Computed values

With r²SCAN, we obtain for HfTa$_{2}$B$_{6}$ [P6/mmm] a unit-cell volume (9 atoms) of 83.97 Å³. With LAK, we obtain for L21 Fe$_{2}$VSn a unit cell volume of 253.8 Å³, a number of atoms in the cell of 16 and a volume per atom of 15.86 Å³. With r2SCAN+SOC, we obtain for WMoCuAl$_{9}$ [P312] a cell volume V of 178.3 Å³ and a number of atoms in the cell of 12. With SCAN+rVV10, we obtain for RhClIBr [C2] a unit cell volume (16 atoms) of 438.3 Å³ and a volume per atom of 27.40 Å³. With PET-MAD-S 1.6 (machine-learned potential), we obtain for ZnTiCSe [Pmm2] a conventional cell volume of 69.15 Å³ and a number of formula units Z of 1. Calculations on Ag$_{2}$ZnSiS$_{2}$Te$_{2}$ [Pm] with PBEsol yield a cell volume (Z = 2) of 385.6 Å³. Calculations on TaCoNi [Cmcm] with HISS yield a conventional cell volume (Z = 4) of 150.1 Å³. Calculations on 3C-SiC [F-43m] with AM05 yield a unit cell volume (Z = 4) of 83.59 Å³.